First-principles data

formula & symmetry & functional & result \\
\hline
BaIn2O4 & P21/c & LDA & volume of the conventional unit cell (Z = 8) 796.3 Å³ \\
C$_{14}$H$_{14}$O$_7$Zn & P2$_1$ & r2SCAN+rVV10 & volume of the conventional unit cell 660.2 Å³; number of formula units Z 2; volume per atom 9.170 Å³ \\
CsCl-type SiRu & - & CHGNet 0.3.0 (machine-learned potential) & volume of the conventional unit cell 25.35 Å³; number of formula units Z 1; volume per atom 12.67 Å³ \\
Ag$_4$Zn$_2$SnGeS$_8$ & P1 & LDA & volume of the conventional unit cell 335.7 Å³; number of formula units Z 1 \\
MgS & F$\bar{4}$3m & vdW-DF3-opt2 & volume of the conventional unit cell (Z = 4) 181.7 Å³ \\
CeNi(BO$_3$)$_2$ & R$\bar{3}$ & r2SCAN+U & volume of the conventional unit cell (hexagonal axes, Z = 3) 318.3 Å³ \\
B$_{12}$SbP & R3m & MACE-MPA-0 (machine-learned potential) & volume of the conventional unit cell (hexagonal axes) 411.4 Å³; number of atoms in the cell 42 \\
CdCoP$_4$O$_{12}$ & C2/c & r2SCAN+U & volume of the conventional unit cell (72 atoms) 907.2 Å³; volume per atom 12.60 Å³ \\
Sc$_3$FeC$_4$ & Immm & r²SCAN & volume of the conventional unit cell (Z = 2) 179.4 Å³ \\
alpha-ThSi2-type LaSi$_2$ & - & r²SCAN & volume of the conventional unit cell 262.3 Å³; number of atoms in the cell 12 \\
Al$_4$N$_2$PAs & I$\bar{4}$ & HSE & volume of the conventional unit cell 239.6 Å³; number of formula units Z 2 \\
Bi$_2$FeAlO$_6$ & C2/m & SevenNet-0 (machine-learned potential) & volume of the conventional unit cell (20 atoms) 240.4 Å³ \\